Computed values

| Compound | Symmetry | System | Functional | Remark | Result |
|---|---|---|---|---|---|
| Mn5In | Cmmm, No. 65 | uniaxial [010] strain of -2% | DFT-r2SCAN | doubtful: it relaxed to a cell whose proportions differ from the given one's by over 8% | electronic DOS in a window of about ±0.2 eV centered on the Fermi energy 0.513 states/eV per atom; spin polarization ratio near the Fermi energy -21.33 %; largest local magnetic moment (spin contribution) 4.121 μB; ΔE vs. the undeformed cell 0.802 meV per atom; uniaxial stress σ (positive in tension) -0.827 GPa |
| Sr4Zn | I4/mmm, No. 139 | +1.2% equibiaxial strain in (100) | DFT-PBEsol | - | electronic DOS in a window of about ±0.2 eV centered on the Fermi energy 0.971 states/eV per atom; ΔE vs. the undeformed cell 1.661 meV per atom; mean in-plane stress (negative in compression) 0.511 GPa |